* Ni$_8$Sn [I4/mmm]: HSE03 (remark: doubtful: it relaxed to a cell whose proportions differ from the given one's by over 8%) total spin moment per formula unit 5.35 μB
* Hf$_2$C [P4$_2$/mnm]: r²SCAN net magnetic moment per formula unit 0.00 μB